Computed values

compound & space group & case & theory & bulk CBM minus lowest unoccupied surface-state energy [eV] & tensile surface stress τ averaged over in-plane directions [N/m] \\
\hline
Au3TaTe4 & P-43m & (100) surface, ending in half a plane of Au over 2 Te & r2SCAN+rVV10 & 0.34 & 0.2 \\
CuAu-ordered Ga₀.₅Al₀.₅As(112) surface & - & GaAlAs₂ termination above GaAlAs₂ & r2SCAN meta-GGA & 0.18 & 0.6 \\
Ba₃GaS₄Br(010) surface & Pnma, #62 & Ba termination above S & r2SCAN+rVV10 & 0.20 & 0.5 \\
Ba₂InO₃F(100) surface & P4/nmm, #129 & Ba₂InO₃F termination above Ba₂InO₃F & r2SCAN meta-GGA & 1.09 & 0.8 \\
betaII-lithium iron orthosilicate(120) surface & - & Li termination above FeO, a half layer of O and LiO & r2SCAN+U & 0.12 & -0.2 \\
Tl4Si5O12 & C2/c & (11-1) surface, ending in O over O and 2 O & r2SCAN meta-GGA & 0.17 & 0.2 \\
ordered Ba₁.₅Ca₀.₅Si(110) surface & Ibam, #72 & a half layer of Ba termination above Ba & r2SCAN meta-GGA & 0.11 & 0.4 \\
Ba₂CaO₂F₂(103) surface & I4/mmm, #139 & a half layer of O termination above F & r2SCAN meta-GGA & 0.59 & -0.5 \\